Computed values

* Hg6AsP3Cl4 in P1, triclinic: vdW-DF-C09 calculated VBM–CBM gap 1.33 eV
* Rb3Bi2NpSe6 (rubidium bismuth neptunium selenide) in C2/m, monoclinic: r2SCAN+rVV10 Bader partial charge averaged over Rb sites 0.78 e, Bader partial charge averaged over Bi sites 1.19 e, Bader partial charge averaged over Np sites 1.80 e, Bader partial charge averaged over Se sites -1.09 e
* Ca2PaNpO8 (calcium protactinium neptunium oxide) in P2/m, monoclinic: r2SCAN per-atom electron population of the occupied Np(5f) states 3.6, band center ε_5f − E_VBM of occupied Np states -2.15 eV, per-atom electron population of the occupied O(2p) states 4.7, band center ε_2p − E_VBM of occupied O states -2.22 eV
* ordered W0.5Mo0.5Pt in P4/mmm, tetragonal: EAM (force field) mean atomic volume 16.2 Å3/atom
* InAsO4 in Cmmm, orthorhombic: SevenNet-0 (machine-learned potential) lowest optical phonon frequency at Γ (imaginary shown as negative) 84.47 cm-1
* Y2CuSn2 intermetallic in C2/m, monoclinic: r2SCAN bulk modulus K 77 GPa
* CH5MnO4P in Pnma, orthorhombic: r2SCAN+rVV10 Bader partial charge averaged over Mn sites 1.57 e, Bader partial charge averaged over H sites 0.28 e, Bader partial charge averaged over C sites -0.73 e, Bader partial charge averaged over P sites 3.67 e, Bader partial charge averaged over O sites -1.48 e
* Sr2IrGe (strontium iridium germanide) in R3m, rhombohedral: LDA D(E) averaged from about 0.2 eV below to about 0.2 eV above EF 0.895 states/eV per atom, average Fermi velocity 3.264 10⁵ m/s